Calculated properties

Cs2HfBrCl5 [I4mm] was studied in r²SCAN+rVV10, where its m*_DOS (electrons) equals 6.6 m_e, its effective density of states in the conduction band at 300 K equals 4.3e+20 per cm³, its energy of the next conduction band above the lowest one equals 0.00 eV, its hole eff. mass equals 1.9 m_e, its DOS effective mass m*_DOS (holes) equals 3.5 m_e and its effective density of states in the valence band at 300 K equals 1.6e+20 per cm³. Within DFT (LDA), the neutral v_Zn defect in a sheet of ZnBr2 (zinc dibromide) (cell size N_atoms = 36) is found to have a theoretical largest energy gap near the Fermi level of 1.987 eV and a theoretical HOMO-LUMO gap of 0.719 eV. BaSm2PdO5 [P4/mbm] (at a temperature of 600 K) was studied in DFT-r2SCAN, where its cubic anharmonic force as a percentage of the harmonic force at classical thermal displacements equals 21, its 4ph percentage of the scattering rate of heat-carrying modes equals 16 and its percent of lattice heat conduction due to interband phonon tunneling equals 29. Within r²SCAN with HSE06 band edges, the v_Mg defect in AgMg2GaS4 [I-42m] is found to have a (−/2−) level relative to the valence band maximum of 1.58 eV and a (−/2−) level's depth below the conduction band minimum of 1.69 eV. Within r²SCAN+rVV10 with HSE06 band edges, the v_Cd defect in Hg2Cd2ZnSe5 [I-4m2] (at the chemical potential limit most favorable to the defect) (remark: further charges may be stable) is found to have a charge-state +2 formation energy (EF at the VB maximum) of 1.27 eV, a charge-state +1 formation energy (EF at the VB maximum) of 1.74 eV, a charge-state 0 formation energy (EF at the VB maximum) of 1.69 eV and a charge-state -2 formation energy (EF at the VB maximum) of 2.29 eV. Within DFT-r2SCAN, Ta5NbRu6 [Immm] is found to have an elastic constant C11 of 381 GPa, an elastic constant C12 of 179 GPa, an elastic constant C13 of 224 GPa, an elastic constant C22 of 411 GPa, an elastic constant C23 of 211 GPa and an elastic constant C33 of 364 GPa. NaAgTcF6 [P-31c] was studied in DFT-r2SCAN, where its hole eff. mass (ab plane) equals 19 m_e and its m*h,∥c equals 12 m_e. Within r²SCAN + spin-orbit coupling, C2H2CdIN3S [Pbcn] is found to have an energy separation of the spin-split valence bands of 0.00 meV, a linear-in-k valence-band spin-splitting parameter of 0.00 eV Å, a spin splitting of the conduction band of 0.00 meV and a k-linear conduction-band spin-splitting coefficient of 0.00 eV Å. Within DFT-r2SCAN, NiInTaSe3 [P2_1/m] is found to have a theoretical E_gap of 0.00 eV. Within DFT-r2SCAN, Nb8AsP7 [Cmm2] (under biaxial strain of -0.8% in the (010) plane) is found to have a maximum first-shell bond length around phosphorus of 2.560 Å and a strain perpendicular to the (010) plane of 0.646 %. Within r²SCAN+rVV10, glassy Zn0.66In0.34O1.17 (remark: a learned potential made the glass) is found to have a high-frequency dielectric constant of 4.48 and a static dielectric constant of 14.9. zincblende beryllium selenide [F-43m] was studied in PBEsol, with HSE06's band energies, where its ρ_acoustic/ρ_total for holes, to the nearest 5% equals 25 %, its momentum relaxation time τm for holes equals 110 fs, its mobility of holes along the most favourable axis, computed using full matrix elements equals 350 cm² V⁻¹ s⁻¹, its magnitude of the thermoelectric power α for hole doping of 10¹⁸ cm⁻³ within that model equals 420 μV/K, its hole density-of-states effective mass (HSE06 bands) equals 0.86 m_e and its hole weighted mobility μw (mobility × DOS mass^(3/2)) equals 290 cm² V⁻¹ s⁻¹. Within DFT-r2SCAN, NZP-type BaZr4(PO4)6 is found to have an incompressibility of 61 GPa. Ca5Ag2Sn5 [C2/m] was studied in DFT-r2SCAN, where its reflectivity (450 nm) equals 52 %, its reflectivity (550 nm) equals 49 %, its reflectivity (633 nm) equals 45 % and its reflectivity (650 nm) equals 43 %. Within DFT-PBEsol, LiZrRuAs [F-43m] is found to have an incompressibility of 156 GPa. Within DFT-HSE06, NbAsO5 (niobium oxide arsenate) [P-1] is found to have a theoretical E_gap of 3.95 eV. Within DFT-r2SCAN, Fe6ZnInN2 [R-3m] is found to have a bare Drude plasma energy of 2.27 eV, a smallest eigenvalue of the unscreened plasma frequency tensor of 1.86 eV, a lowest plasmon excitation energy of 14.96 eV, a solar energy absorption of an opaque layer of 51 %, a visible light transmission (VLT) through a 10 nm film of 29 % and a bandwidth of hyperbolic dispersion of 0.00 eV. Within DFT-r2SCAN, Hf2ZrCN [R3m] is found to have a bulk resistivity × MFP, c direction of 17.00 10⁻¹⁶ Ω m². La3Mo4O16F [P-1] was studied in DFT-r2SCAN, where its E_hull equals 8 meV/atom, its crystal binding energy relative to isolated atoms equals 6.19 eV per atom and its ρ equals 4.80 g cm⁻³. Within PBEsol+SOC, Mn2HfWO8 [Cmmm] (remark: not the ground state; doubtful: the gap is so narrow that the bands may be inverted) is found to have a hole effective mass (harmonic mean over directions) of 0.651 m_e. NaSrFeF6 [P2_12_12_1] was studied in r²SCAN+U, where its E_hull equals 1 meV/atom and its ρ equals 3.60 g cm⁻³. RaAl(BO3)F2 [P6_3/m] was studied in r²SCAN + spin-orbit coupling, where its energy separation of the spin-split valence bands equals 0.00 meV, its linear-in-k valence-band spin-splitting parameter equals 0.00 eV Å, its spin splitting of the conduction band equals 0.00 meV and its k-linear conduction-band spin-splitting coefficient equals 0.00 eV Å. Ni on Zr's site in MgZrN2 [I41/amd] (in the growth that favours it most) was studied in r²SCAN with HSE06 band edges (remark: further charges may be stable), where its defect formation energy with EF halfway between the VBM and CBM equals 3.48 eV. Within r²SCAN-L, HgAsP [R3m] is found to have a theoretical E_gap of 0.97 eV. Li on Sr's site in Sr2MgMoO6 [I4/m] was studied in DFT-HSE06, where its (+/−) level relative to the valence band maximum equals 1.01 eV and its (+/−) level's depth below the conduction band minimum equals 2.53 eV. Within DFT-HSE06, AlTe (aluminum monotelluride) [Fmm2] is found to have a theoretical E_gap of 1.50 eV. P in dilute solid solution in Ti2GaC MAX phase [P6_3/mmc] was studied in DFT-r2SCAN (remark: it replaces Ga; with a chemical potential of -0.89 eV for the replaced atom), where its solution energy relative to the elemental solute equals -1.74 eV. Within DFT-r2SCAN, Hf3Ti3GaSb2 [P-62m] is found to have a Bader partial charge averaged over Hf sites of 1.02 e, a Bader partial charge averaged over Ti sites of 0.96 e, a Bader partial charge averaged over Ga sites of -2.03 e and a Bader partial charge averaged over Sb sites of -1.96 e. Within r²SCAN+rVV10 with HSE06 band edges, the Al_C defect in C22H14 (pentacene) [P2_1] (Wyck. 2a, frac. coords. 0.45 0.62 0.85) is found to have a (+/0) level relative to the valence band maximum of 0.03 eV, a donor ionization energy (+/0) of 2.94 eV, an acceptor ionization energy (0/−) of 1.96 eV and a (0/−) level's depth below the conduction band minimum of 1.01 eV. Within DFT-r2SCAN, YMgGaGe2 [P3m1] is found to have a Bader partial charge averaged over Y sites of 1.71 e, a Bader partial charge averaged over Mg sites of 1.58 e, a Bader partial charge averaged over Ga sites of 0.10 e and a Bader partial charge averaged over Ge sites of -1.70 e. Mn2ZrTaO8 [Cmmm] was studied in r²SCAN+U, where its minimum manganese–oxygen bond distance d_min equals 1.94 Å, its minimum tantalum–oxygen bond distance d_min equals 1.96 Å and its minimum zirconium–oxygen bond distance d_min equals 2.07 Å. La3Ni2Sn2 [Immm] was studied in DFT-r2SCAN, where its Vzz at the Ni nucleus equals -4.33 ×10²¹ V/m², its EFG asymmetry parameter η at the Ni site equals 0.32, its magnitude of e²qQ/h at the Ni site equals 17.0 MHz, its highest NQR transition frequency for Ni equals 8.63 MHz, its Vzz at the Sn nucleus equals -7.90 ×10²¹ V/m² and its EFG asymmetry parameter η at the Sn site equals 0.28.